When a film of Tl(0001) on GaPO4(01−12) (berlinite structure) is calculated with r²SCAN+rVV10, the interfacial separation is 1.37 Å.

When a film of Ta(110) on Sc2O3(110) (bixbyite structure) is calculated with r²SCAN+rVV10, the interfacial separation is 1.94 Å.

When a film of Rh(111) on HfO2(210) (polar orthorhombic hafnia structure) is calculated with r²SCAN+rVV10, the interfacial separation is 1.86 Å.

When Pb(111) on TiO2-ended SrTiO3(001) (cubic perovskite structure) is calculated with r²SCAN+rVV10, the interfacial separation is 2.76 Å.